Computed values

[DFT-r2SCAN] Au1 Ir1 O4 (space group No. 10) (remark: the magnetic order is undecided): magnetic moment = 0.00 μB per atom
[DFT-r2SCAN] Na1 O3 Rb1 Ti1 (space group No. 15): NN Ti–O separation = 1.76 Å, NN Na–O separation = 2.32 Å, NN Rb–O separation = 2.84 Å
[DFT-r2SCAN] Ir1 Ni2 W1 (space group No. 59): DOS at EF with SOC = 0.73 per eV per atom, cohesive energy including spin-orbit coupling = 5.93 eV per atom
[r2SCAN+U] Li2 Ni1 O8 P2 Sn1 (space group No. 11): calculated Eg = 2.94 eV
[r2SCAN+U] Mg1 Mn4 O8 (space group No. 166): conduction-band effective mass = 3.70 m0
[DFT-r2SCAN] Pt2 Rh1 Zn3 Zr3 (space group No. 189): interband ε2 averaged over 800–2500 nm = 41
[DFT-r2SCAN] Hf1 Ir1 Rh1 Y1 (space group No. 216), 193Ir nuclear gamma resonance (NGR) spectrum: isomer shift (IS) at the Ir site relative to Ir metal = 1.85 mm/s, quadrupole splitting (QS) at the Ir site = 0.00 mm/s
[r2SCAN+rVV10] F5 H1 Sn1 (space group No. 15): Bader partial charge averaged over Sn sites = 2.83 e, Bader partial charge averaged over H sites = 0.75 e, Bader partial charge averaged over F sites = -0.72 e
[r2SCAN+rVV10] Cl6 Li1 Sc1 Sr1 (space group No. 163): average volume per atom = 25.1 Å³ per atom
[DFT-r2SCAN] Ce2 N5 P1 Sr1 (space group No. 140): density of states effective mass for electrons = 8.0 m0, NC (300 K) = 5.7e+20 per cm³, energy separation between the two lowest conduction bands = 0.00 eV, effective mass of holes = 0.60 m0, density-of-states mass md* for holes = 0.58 m0, hole effective density of states (Nv) at room temperature = 1.1e+19 per cm³
[DFT-r2SCAN] Fe1 Ge2 Nb2 (space group No. 12): magnetic moment = 0.00 μB per atom
[DFT-r2SCAN] Y2PSe (space group R-3m): ωp = 4.56 eV, √⟨v_F²⟩ = 7.48 ×10⁵ m/s, bulk resistivity × electron mean free path = 18.3 ×10⁻¹⁶ Ω m², smallest intraband plasma frequency = 3.84 eV, Drude plasma energy (maximum over directions) = 4.88 eV, product of resistivity and electron mean free path along the most favourable axis = 16.1 ×10⁻¹⁶ Ω m²
[r2SCAN+D3(BJ)] S1 Se1 Te1 Y2 (space group No. 8): enthalpy of formation = -2.04 eV per atom
[DFT-PBEsol] Ba3 La1 Sr4 Zn2 (space group No. 38): enthalpy of formation = -0.04 eV per atom
[DFT-r2SCAN] V3Ga2N (space group P4132): elastic shear modulus = 122 GPa, Young's modulus of elasticity = 309 GPa, Poisson's ratio = 0.26, volumetric mass density = 7.22 g cm⁻³, hydrostatic bulk modulus = 215 GPa, universal anisotropy index A^U = 0.01; vs experimental value: density 7.01 g/cm³ (cubic, calculated from X-ray cell)
[DFT-r2SCAN] orthorhombic SrBi2Nb2O9: position of the strongest Raman peak = 209 cm-1, percentage contribution of the strongest mode to the total integrated Raman intensity = 12, Raman efficiency of the strongest peak = 490 ×10⁻⁹ per cm per sr, total Raman efficiency S_tot = 4000 ×10⁻⁹ per cm per sr, directionally averaged high-frequency permittivity = 5.43
[DFT-r2SCAN] Ba2 Cd1 Ga7 (space group No. 115): ε2^inter(3 eV) = 18, ε2^inter(5 eV) = 5.2
[the RPA on formation and cohesion (on r2SCAN's orbitals)] In9 Ni2 Rb1 (space group No. 191) (remark: from fcc In): RPA energy of formation ΔEf = -0.16 eV per atom
[HSE06 + SOC] ordered In2Se0.5S2.5 (space group No. 59), CB electrons: thermopower at room temperature for a doping level of 1e+18 cm⁻³ = -254 μV K⁻¹, thermopower at room temperature for a doping level of 1e+19 cm⁻³ = -94 μV K⁻¹, thermopower at room temperature for a doping level of 1e+20 cm⁻³ = -25 μV K⁻¹
[r2SCAN+U] CeCr(AsO4)2 (space group P-3): spontaneous magnetization = 0.30 T
[DFT-HSE06] Bi2 Li3 Pr1 (space group No. 164), p-type carriers: thermopower at 600 K for a doping level of 1e+18 cm⁻³ = -4 μV K⁻¹, thermopower at 600 K for a doping level of 1e+19 cm⁻³ = 17 μV K⁻¹, thermopower at 600 K for a doping level of 1e+20 cm⁻³ = 84 μV K⁻¹
[DFT-r2SCAN] Mo7 Sc6 (space group No. 166): CIELAB lightness L* = 83, CIELAB red-green coordinate a* = -2, CIELAB b* = 6, chroma in the CIE L*a*b* colour space = 6
[DFT-r2SCAN] ordered CaSe0.75Te0.25 (space group No. 139): average volume per atom = 27.8 Å³ per atom
[DFT-PBEsol] Cl1 Cs2 F5 Na1 Sb1 (space group No. 107): average volume per atom = 20.8 Å³ per atom